Calculations on C10H12N2 in Cc (at 2 GPa) with rVV10 (remark: doubtful: the cell isn't fully relaxed; without LO-TO splitting) yield a highest zone-center phonon of 3122 cm⁻¹.
With DFT (r2SCAN), we obtain for Gd2AgSi3 in Imm2 a formation energy of -0.64 eV per atom.
Calculations on Sr<sub>3</sub>Mg<sub>8</sub>Zn<sub>3</sub> in Immm, orthorhombic with DFT (r2SCAN) yield a colour CIELAB (L*) of 89, a colour CIELAB (a*) of -1, a colour CIELAB (b*) of 4 and a colour CIELAB (C*) of 4.
Calculations on chalcopyrite CdGeP2 in I-42d with r2SCAN with spin–orbit coupling yield a undoped conductivity over relaxation time (a, 900 K) of 0.0018 ×10¹⁸ per Ω m s and a undoped conductivity over relaxation time (c, 900 K) of 0.0020 ×10¹⁸ per Ω m s.
With r2SCAN+rVV10, we obtain for C₁₀H₉CdNO₈ in P1̄, No. 2 an elastic constant (C44) of 12.0 GPa, an elastic constant (C55) of 15.0 GPa, an elastic constant (C66) of 8.4 GPa, an elastic constant (C14) of -2.3 GPa, an elastic constant (C15) of -3.4 GPa and an elastic constant (C16) of -6.1 GPa.
Calculations on Sn<sub>7</sub>Ge<sub>9</sub> in P3m1, trigonal with DFT (r2SCAN) (remark: without LO-TO splitting) yield a highest zone-center phonon of 259 cm⁻¹.
With r2SCAN+rVV10, we obtain for the (100) surface of La6Ge2Te3Se in C2/m (ending in La over LaGeTe) an outer atoms move out from slab middle (La) of -0.15 Å.
Calculations on CaSnRuO<sub>6</sub> in P-31c, trigonal (at a temperature of 600 K) with DFT (r2SCAN) yield a cubic forces at classical thermal displacements percent of harmonic of 23, a four phonon percent of heat carrying phonons scattering of 9 and a tunnelling percent of conductivity of 20.
With r2SCAN+rVV10, we obtain for FePS<sub>3</sub> in C2/m, monoclinic a formation energy of -0.41 eV per atom.
Calculations on Ca<sub>4</sub>SnSb in P4/mmm, tetragonal with DFT (r2SCAN) yield a shear modulus of 22.0 GPa, a Young's modulus of 54.6 GPa, a Poisson ratio of 0.24, a density of 3.21 g/cm³, a hydrostatic bulk modulus of 35.6 GPa and a universal anisotropy index of 0.22.
With DFT (r2SCAN), we obtain for SrPt in Pnma, orthorhombic a permittivity at 633 nm (ε1) of 2.0 and a permittivity at 633 nm (ε2) of 13.
With DFT (r2SCAN), we obtain for AgBi2CuO2Se2 in P-4m2 (remark: signs depend on the cell's orientation) a second-harmonic coefficient (d31) of 13.6 pm/V.